Simulation summary

compound	symmetry	case	method	remark	result
cubic double perovskite Ba2MgWO6	-	point defect N_O	r2SCAN with HSE06 band edges	-	E_ZPL (electron capture, initial charge 0) 2.64 eV; Franck-Condon shift d_FC for capture of an electron by a center of charge 0 1.37 eV; average phonon energy ⟨ħω⟩ for electron trapping at a defect of charge 0 56 meV; lower bound on the Huang–Rhys factor S for electron capture in charge state 0 24.6; classical barrier for electron capture by multiphonon emission at a center of charge 0 0.29 eV; E_em (radiative e⁻ capture, initial charge 0) 1.27 eV
orthorhombic LaV2O6(IO3)	Pbcm	point defect F_O, 4d site at (0.48, 1.0, 0.25)	r2SCAN with HSE06 band edges	-	E_ZPL (hole capture, initial charge 0) 3.00 eV; Franck–Condon shift for hole capture at charge 0 1.50 eV; average phonon energy for hole capture in charge state 0 47 meV; Huang–Rhys factor S (lower bound, hole capture, q = 0) 32.2; crossing-point barrier for nonradiative multiphonon hole capture by the center in charge state 0 0.37 eV; PL band maximum ħω_max for radiative capture of a VBM hole in charge state 0 1.50 eV
alpha-P3N5	C2/c	point defect S_N, position 4a, x/a = 0, y/b = 0, z/c = 0	r2SCAN with HSE06 band edges	-	E_ZPL (hole capture, initial charge -1) 2.83 eV; Franck–Condon shift for hole capture at charge -1 1.72 eV; average phonon energy for hole capture in charge state -1 50 meV; crossing-point barrier for nonradiative multiphonon hole capture by the center in charge state -1 0.18 eV; PL band maximum ħω_max for radiative capture of a VBM hole in charge state -1 1.11 eV; photoluminescence linewidth at 300 K for recombination of a valence-band hole with the defect in charge state -1 0.80 eV
alpha-Si3N4	P31c	Ga on Si's site, site 6c at 0.09 0.83 0.29	DD-RSH-CAM	further charges may be stable	E_ZPL (electron capture, initial charge 0) 5.78 eV; Franck-Condon shift d_FC for capture of an electron by a center of charge 0 0.99 eV; average phonon energy ⟨ħω⟩ for electron trapping at a defect of charge 0 86 meV; lower bound on the Huang–Rhys factor S for electron capture in charge state 0 11.5; classical barrier for electron capture by multiphonon emission at a center of charge 0 5.79 eV; E_em (radiative e⁻ capture, initial charge 0) 4.79 eV
rhombohedral BaZr(BO3)2	R-3	point defect Er_Ba	r2SCAN with HSE06 band edges	-	E_ZPL (hole capture, initial charge 0) 4.74 eV; Franck–Condon shift for hole capture at charge 0 1.20 eV; average phonon energy for hole capture in charge state 0 89 meV; Huang–Rhys factor S (lower bound, hole capture, q = 0) 13.5; crossing-point barrier for nonradiative multiphonon hole capture by the center in charge state 0 2.59 eV; PL band maximum ħω_max for radiative capture of a VBM hole in charge state 0 3.53 eV
wurtzite ZnO	P63mc	Co on Zn's site	r2SCAN with HSE06 band edges	further charges may be stable	E_ZPL (hole capture, initial charge 0) 1.44 eV
sodalite-type Mg4P6N12S	-	point defect Li_Mg	r2SCAN with HSE06 band edges	further charges may be stable	E_ZPL (electron capture, initial charge 0) 4.88 eV; Franck-Condon shift d_FC for capture of an electron by a center of charge 0 0.98 eV; average phonon energy ⟨ħω⟩ for electron trapping at a defect of charge 0 48 meV; lower bound on the Huang–Rhys factor S for electron capture in charge state 0 20.6; classical barrier for electron capture by multiphonon emission at a center of charge 0 3.88 eV; E_em (radiative e⁻ capture, initial charge 0) 3.90 eV
monoclinic CsKZrS3	C2/c	point defect Cr_Zr	r2SCAN+rVV10 with HSE06 band edges	further charges may be stable	E_ZPL (hole capture, initial charge -1) 1.75 eV; Franck–Condon shift for hole capture at charge -1 0.68 eV; average phonon energy for hole capture in charge state -1 28 meV; Huang–Rhys factor S (lower bound, hole capture, q = -1) 24.6; crossing-point barrier for nonradiative multiphonon hole capture by the center in charge state -1 0.42 eV; PL band maximum ħω_max for radiative capture of a VBM hole in charge state -1 1.07 eV
tetragonal Sr2CuGaO3S	P4/nmm	point defect Va_O, 4f site at (0.75, 0.25, 0.29)	r2SCAN with HSE06 band edges	further charges may be stable	E_ZPL (electron capture, initial charge +1) 1.05 eV; Franck-Condon shift d_FC for capture of an electron by a center of charge +1 0.67 eV; average phonon energy ⟨ħω⟩ for electron trapping at a defect of charge +1 39 meV; lower bound on the Huang–Rhys factor S for electron capture in charge state +1 17.1; classical barrier for electron capture by multiphonon emission at a center of charge +1 0.05 eV
monoclinic LuY3O6	C2	point defect Lu_i	r2SCAN with HSE06 band edges	further charges may be stable	E_ZPL (hole capture, initial charge +2) 3.97 eV; Franck–Condon shift for hole capture at charge +2 0.90 eV; average phonon energy for hole capture in charge state +2 52 meV; Huang–Rhys factor S (lower bound, hole capture, q = +2) 17.5; crossing-point barrier for nonradiative multiphonon hole capture by the center in charge state +2 2.61 eV; PL band maximum ħω_max for radiative capture of a VBM hole in charge state +2 3.07 eV
monoclinic Sr2(CN2)Cl2	C2/m	point defect Va_Sr	r2SCAN with HSE06 band edges	-	E_ZPL (electron capture, initial charge -1) 3.33 eV; Franck-Condon shift d_FC for capture of an electron by a center of charge -1 0.93 eV; average phonon energy ⟨ħω⟩ for electron trapping at a defect of charge -1 57 meV; lower bound on the Huang–Rhys factor S for electron capture in charge state -1 16.3; classical barrier for electron capture by multiphonon emission at a center of charge -1 1.56 eV; E_em (radiative e⁻ capture, initial charge -1) 2.41 eV
cubic Y3ScO6	Ia-3	point defect Va_Sc	r2SCAN with HSE06 band edges	-	E_ZPL (electron capture, initial charge -2) 3.63 eV; Franck-Condon shift d_FC for capture of an electron by a center of charge -2 1.19 eV; average phonon energy ⟨ħω⟩ for electron trapping at a defect of charge -2 52 meV; lower bound on the Huang–Rhys factor S for electron capture in charge state -2 22.8; classical barrier for electron capture by multiphonon emission at a center of charge -2 1.25 eV; E_em (radiative e⁻ capture, initial charge -2) 2.44 eV